DFT results

## Pb<sub>2</sub>TiS<sub>3</sub>Se<sub>3</sub> [P3m1]
optPBE-vdW results
volume of the conventional unit cell: 229.3 Å³
number of atoms in the cell: 9

## Ti3MoIr [Cmcm]
DFT-PBEsol results
volume of the conventional unit cell: 301.2 Å³
number of atoms in the cell: 20

## magnesium tin lead arsenide (MgSnPbAs<sub>2</sub>) [Cm]
DFT-PBEsol results
volume of the conventional unit cell (Z = 2): 248.1 Å³
volume per atom: 24.81 Å³

## KAlSnO4 [P31c]
rSCAN results
volume of the conventional unit cell: 241.5 Å³
number of atoms in the cell: 14

## lanthanum nickel dicarbide [Amm2]
DFT-HSE06 results
volume of the conventional unit cell (8 atoms): 110.3 Å³

## rubidium hexafluoroantimonate [R-3]
SevenNet-l3i5 (machine-learned potential) results
remark: doubtful: it relaxed to a cell whose proportions differ from the given one's by over 8%
volume of the conventional unit cell (hexagonal axes, 24 atoms): 528.8 Å³

## Ta<sub>3</sub>Nb<sub>4</sub> intermetallic [R3m]
DFT-r2SCAN results
volume of the conventional unit cell (hexagonal axes): 378.7 Å³
number of atoms in the cell: 21

## lithium bismuth bromide (Li<sub>3</sub>BiBr<sub>6</sub>) [C2]
r2SCAN+rVV10 results
volume of the conventional unit cell (Z = 2): 523.6 Å³
volume per atom: 26.18 Å³